Within revTPSS, Pb3SiO [Pm-3m] is found to have a unit-cell volume (Z = 1) of 120.6 Å³.
NbRhNi [Amm2] was studied in r²SCAN, where its unit cell volume (Z = 4) equals 168.4 Å³ and its volume per atom equals 14.03 Å³.
InGaSSe [Cm] was studied in PBE+D3(BJ), where its conventional cell volume equals 185.6 Å³, its number of formula units Z equals 2 and its volume per atom equals 23.20 Å³.
Within r2SCAN+rVV10, Rb2AgYCl6 [P21/c] is found to have a unit cell volume of 571.4 Å³, a number of formula units Z of 2 and a volume per atom of 28.57 Å³.